| compound | symmetry | case | method | remark | result |
|---|---|---|---|---|---|
| Ag2CdI4 (silver cadmium iodide) | I-42m, No. 121 | -1.2% biaxial strain parallel to (100) | GFN1-xTB (tight binding) | - | lowest zone-center optical phonon frequency (negative if imaginary) 36.56 cm-1 |
| Be3Nb | R-3m | neutral Be vacancy (site 3 of 3), 48-atom cell, Nb-rich | r²SCAN+D3(BJ)-ATM | - | ΔEf 2.53 eV |
| LaMgCu | Pmma | - | r2SCAN | - | average Bader volume of La 26.7 Å³; average Bader volume of Mg 14.0 Å³; average Bader volume of Cu 31.9 Å³ |
| As3Cd2PSn2 | C2, No. 5 | - | r²SCAN+rVV10 | - | distance to the convex hull 2 meV per atom; cohesive energy 2.96 eV atom⁻¹; volumetric mass density 5.47 g cm⁻³; SOC-corrected formation energy -0.173 eV atom⁻¹ |
| MgCu8Sn3 intermetallic | P3m1, No. 156 | - | r2SCAN | - | Fermi-level density of states g(EF) in the presence of SOC 0.27 per eV per atom |
| beta-CdO4U | - | neutral uranium-on-cadmium antisite defect (UCd), 24-atom supercell, elemental reference states | HSE06 | doubtful: it includes the strain energy of another functional's geometry | ΔEf -7.86 eV |
| Zr5Ru4Al | P4/mmm | - | r2SCAN | - | real part of the dielectric function at 633 nm 5.5; Im(ε) at 633 nm 26 |
| CsIrTe2 (cesium iridium telluride) | P-3m1, No. 164 | - | r2SCAN | - | volumetric mass density 7.718 g cm⁻³; average distance from each atom to its closest neighbor 2.977 Å; lattice parameter a 4.141 Å; lattice parameter c 8.406 Å; ⟨dNN⟩ (Te site, 3-fold coordination) 2.709 Å |